First-principles data

When a vacancy–carbon defect pair (V_B–C_N) in h-BN (#194) is calculated with PBE0 (remark: C_N–v_B(+2) can rearrange into a lower defect; C_N–v_B(+1) can rearrange into a lower defect; C_N–v_B can rearrange into a lower defect), the double donor level (+/2+) above E_v is 2.59 eV. We ran DFT-HSE06 on a tellurium-site vacancy in ordered Bi2Te1.5S1.5 (#160) (site 3a: 0 0 0.19) (remark: further charges may be stable) and found that its double donor level (+/2+) above E_v is 0.73 eV, its double donor level (+/2+) below E_c is 0.00 eV, its donor level (0/+) above E_v is 0.73 eV and its donor level (0/+) below E_c is 0.00 eV. We ran DFT-HSE06 on a chlorine dopant on an oxygen site in C16H12K2O6 (#14) (4e site (0.08, 0.66, 0.32)) and found that its donor level (0/+) above E_v is 2.78 eV and its donor level (0/+) below E_c is 1.92 eV. We ran DFT-HSE06 on a selenium dopant on an arsenic site in As2Mg3 (#206) (Wyckoff position 24d at (0.27, 0, 0.25)) and found that its donor level (0/+) above E_v is 2.02 eV and its donor level (0/+) below E_c is 0.03 eV. When a native sodium interstitial in Mg2Na14Te9 (#147) is calculated with r2SCAN+rVV10 with HSE06 band edges, the donor level (0/+) above E_v is 2.95 eV and the donor level (0/+) below E_c is 0.08 eV. We ran DFT-HSE06 on Cl on O's site in ZnSe2O5 (Pbcn) (site 4c at 0 0.43 0.25) (remark: further charges may be stable) and found that its transition level (-/+) above E_v is 2.55 eV and its transition level (-/+) below E_c is 1.85 eV. When a phosphorus dopant on a nitrogen site in α-N4Si3 (on the 6c site with fractional coordinates (0.0, 0.69, 0.04)) is calculated with r2SCAN with HSE06 band edges, the double donor level (+/2+) above E_v is 0.42 eV, the double donor level (+/2+) below E_c is 5.71 eV, the donor level (0/+) above E_v is 1.13 eV, the donor level (0/+) below E_c is 5.01 eV, the transition level (2-/0) above E_v is 5.09 eV and the transition level (2-/0) below E_c is 1.04 eV. When a native fluorine interstitial in F5HfRb (#64) is calculated with DFT-HSE06, the donor level (0/+) above E_v is 0.87 eV, the donor level (0/+) below E_c is 8.25 eV, the acceptor level (-/0) above E_v is 2.60 eV and the acceptor level (-/0) below E_c is 6.51 eV.